Simulation summary

r2SCAN meta-GGA predicts that NiRu2Al3 (space group P4/mmm) has a permittivity at 633 nm (ε1) of -1.3 and a permittivity at 633 nm (ε2) of 10.

r²SCAN+U predicts that Ni(SeO3)2 (space group P21/c) has a shear modulus of 34.4 GPa, a Young's modulus of 83.9 GPa, a Poisson ratio of 0.22, a density of 4.43 g/cm³, a hydrostatic bulk modulus of 45.1 GPa and a universal anisotropy index of 3.0.

r2SCAN meta-GGA gives MgZr(PO<sub>4</sub>)<sub>2</sub>·4H<sub>2</sub>O (space group P-1, #2) a vibrational free energy (50 K) of 162 meV/atom, a vibrational free energy (100 K) of 161 meV/atom, a vibrational free energy (200 K) of 155 meV/atom, a vibrational free energy (298 K) of 144 meV/atom, a vibrational free energy (600 K) of 82 meV/atom and a vibrational free energy (1000 K) of -44 meV/atom.

r2SCAN meta-GGA gives NbFeGe (space group P-62m) a density of 8.36 g/cm³, an energy above competing phases of 19 meV/atom, a cohesive energy of 5.34 eV/atom and a states at Fermi level of 0.52 per eV per atom.